{"formula": "AlGaBAs3", "sg": "Cm, #8", "xc": "r²SCAN+rVV10", "hole eff. mass (directional harmonic avg.) [m_e]": 0.196}
{"formula": "cubic BeSe (110)/rhombohedral B (01-12) interface", "xc": "r²SCAN+rVV10", "work of separation [J/m^2]": 1.69, "closest atomic contact across the interface [Å]": 1.80, "interfacial dipole shift [eV]": -0.46}
{"formula": "Mo4V5Nb", "sg": "P4/mmm, #123", "xc": "DFT (r2SCAN)", "E_form [eV/atom]": -0.1}
{"formula": "Ir4Sb9As3", "sg": "R3", "case": "(10-11) surface", "xc": "DFT (r2SCAN)", "specific surface energy [J/m^2]": 1.1}
{"formula": "Zn3Y2Mn", "sg": "P4/mmm", "xc": "OFR2", "density of states N(E) averaged over approximately E_F ± 0.4 eV [states/eV per atom]": 0.714, "spin polarization near the Fermi level [%]": -19.67, "largest atomic spin magnetic moment [μB]": 3.681}
{"formula": "triclinic FeVO4", "sg": "P-1", "xc": "r²SCAN+U, with HSE06's ε∞", "static k value": 13}
{"formula": "Fe2CoSn", "sg": "F-43m", "xc": "DFT (r2SCAN)", "net magnetization [Bohr magnetons per atom]": 1.6}
{"formula": "fingerite (V6Cu11O26)", "xc": "DFT (r2SCAN)", "elastic stiffness constant C11 [GPa]": 117, "elastic stiffness constant C12 [GPa]": 42.3, "elastic stiffness constant C13 [GPa]": 74.7, "elastic stiffness constant C22 [GPa]": 116, "elastic stiffness constant C23 [GPa]": 60.3, "elastic stiffness constant C33 [GPa]": 224}
{"formula": "Fe2P-type Mn2P", "case": "(11-21) slab, MnP-terminated, with Mn beneath and, on the other side, terminated by 2 P, with 2 Mn beneath", "xc": "DFT (r2SCAN)", "averaged surface energy E_surf [J/m^2]": 1.37, "mean direction-averaged surface stress (tensile positive) [N/m]": -0.1}
{"formula": "Li6Sb2S7", "sg": "C2/m", "xc": "DFT (r2SCAN)", "computed band gap [eV]": 0.0}
{"formula": "BeHgS2", "sg": "I-42d, #122", "case": "Al on the Be site, under the most favorable growth conditions for the defect", "xc": "r²SCAN with HSE06 band edges", "defect formation energy at mid-gap [eV]": -0.16}
{"formula": "Ag2La2O2SeS", "sg": "P4mm, #99", "xc": "DFT (r2SCAN)", "remark": "signs depend on the cell's orientation", "linear electrooptic coefficient r33 (ionic term) [pm/V]": 0.69, "linear electrooptic coefficient r51 (ionic term) [pm/V]": 0.31, "linear electrooptic coefficient r13 (ionic term) [pm/V]": 0.05}
{"formula": "VSrBaF6", "sg": "P-31c, #163", "xc": "r²SCAN+U", "E_form [eV/atom]": -3.7}
{"formula": "Cu3Ni2Ca", "sg": "P6/mmm, #191", "xc": "DFT (r2SCAN)", "E_form [eV/atom]": -0.1}
{"formula": "MnLi2F5", "sg": "C2/c, #15", "xc": "r²SCAN+U", "AFM ordering temperature (T_N) [K]": 6.9, "mean-field critical temperature [K]": 35, "Curie-Weiss temperature θ_CW [K]": -31, "width of the magnon spectrum [meV]": 4.6, "maximum magnon velocity [km/s]": 2.5, "experiment": "Curie-Weiss temperature -66 K (Curie-Weiss fit, high-temperature region, magnetic susceptibility)"}
{"formula": "BiPbLa2", "sg": "Pmmn, #59", "xc": "r²SCAN+rVV10", "E_form [eV/atom]": -1.0}